{"compound": "GdCo4B", "space_group": "#191", "method": "r²SCAN", "M_tot [μB per formula unit]": 2.43}
{"compound": "LuSc4RhPd3Cu", "space_group": "#129", "method": "r²SCAN", "M_tot [μB per formula unit]": 0.00}
{"compound": "CoFe", "space_group": "#13", "method": "r²SCAN", "remark": "another spin order may be lower", "M_tot [μB per formula unit]": 4.6}
{"compound": "LiLuTe2", "space_group": "#166", "method": "r2SCAN+rVV10", "M_tot [μB per formula unit]": 0.00}
{"compound": "BaZnPb3", "space_group": "#221", "method": "r²SCAN", "M_tot [μB per formula unit]": 0.00}
{"compound": "delafossite CuAlO2", "space_group": "R-3m", "method": "r²SCAN", "M_tot [μB per formula unit]": 0.00}
{"compound": "HgHCO3", "space_group": "P21/c", "method": "HSE06+D3", "M_tot [μB per formula unit]": 0.00}
{"compound": "Ni12AlAgCu2", "space_group": "#2", "method": "r²SCAN", "remark": "another spin order may be lower", "M_tot [μB per formula unit]": 6.69}